Compound	Space group	System	Method	Surface formation energy [J/m2]
Pd4Cu3	C2/m, no. 12	(1 1 0) slab	r2SCAN	1.58